At the DFT-r2SCAN level, KN3O4 (space group P21/c) shows a C46 of -0.3 GPa.